First-principles data

Compound & Symmetry & Theory & Result \\
\hline
Ag₂Ir₅ intermetallic & I4/mmm, #139 & DFT-PBEsol & conventional cell volume (Z = 2) 206.4 Å³ \\
AgBrI₂ & P2₁/c, #14 & r2SCAN+rVV10 & conventional cell volume (Z = 4) 535.2 Å³ \\
Zn₂ScAl₃O₈ (zinc scandium aluminum oxide) & R3̄m, #166 & MACE-MPA-0 (machine-learned potential) & conventional cell volume (hexagonal axes, 42 atoms) 436.3 Å³ \\
Ba₆In₂O (barium indium oxide) & P2₁/c, #14 & DFT-r2SCAN & conventional cell volume 723.1 Å³; number of atoms in the cell 18 \\
CGe₇ & P4̄3m, #215 & DFT-PBEsol & conventional cell volume (Z = 1) 158.6 Å³; volume per atom 19.82 Å³ \\
Co₂₁Cu₆Al₂₅Ge₂ (cobalt copper aluminum germanide) & R3̄m, #166 & DFT-r2SCAN & conventional cell volume (hexagonal axes) 1915 Å³; number of atoms in the cell 162; volume per atom 11.82 Å³ \\
Ti₂Ni₃Pd₃ intermetallic & C222, #21 & EAM (force field) & conventional cell volume 228.6 Å³; number of atoms in the cell 16; volume per atom 14.29 Å³ \\
YbNi₂Si₂ (ytterbium nickel silicide) & I4/mmm, #139 & DFT-r2SCAN & conventional cell volume 146.6 Å³; number of atoms in the cell 10; volume per atom 14.66 Å³ \\